Calculations on a slab cut parallel to the (0001) plane of Li (approximately 10 Å thick) with PBEsol yield a work function of 3.4 eV. Calculations on CdGa2Se4 [I-4, No. 82] (constrained to the CdGa2S4 lattice) with LDA yield a calculated E_g of 1.4 eV. Experiment gives unstrained CdGa2Se4 (I-4) a band gap of 2.43 eV (single crystal, photoelectric measurements). Calculations on ordered Nb0.75Ta0.25N [P-6m2, No. 187] with PBE yield a density of states within about 0.2 eV of the Fermi energy of 0.192 states/eV per atom. Calculations on BeSnF4 [P21/m, No. 11] with HSE06 yield a calculated E_g of 5.6 eV. With r2SCAN+rVV10, we obtain for Ca2PdH5 [I4mm] an atomic volume of 11 Å³ per atom. Calculations on CsCa2Br5 [I4/mcm] with HSE06 yield a calculated lowest direct bandgap of 5.46 eV. Calculations on ScSn3F9 [R-3, No. 148] with r2SCAN+rVV10 (remark: without LO-TO splitting) yield a highest phonon wavenumber at q = 0 (without LO–TO splitting) of 567 cm-1. With r2SCAN, we obtain for rock-salt TlI a density of 6.28 g/cc, an energy relative to competing phases of -161 meV per atom and a cohesive energy per atom of 2.43 eV/atom. As measured, TlI (Cmcm) has a density of 7.09 g/cm³ (288 to 298 K) and a cohesive energy of 2.1 eV per atom. With r2SCAN+rVV10, we obtain for K2BeTe2 [Ibam, No. 72] a density of 3.52 g/cc, an energy relative to competing phases of -59 meV per atom and a cohesive energy per atom of 3.11 eV/atom. Calculations on GdNiSi2 [Cmcm] with r2SCAN yield an atomic volume of 16 Å³ per atom. Calculations on GaB2P3O12 [C2, No. 5] with r2SCAN yield a heat of formation of -2.4 eV/atom. Calculations on CuMn2InS4 [Pm, No. 6] with r2SCAN yield a net magnetization of 0.0 μ_B/atom.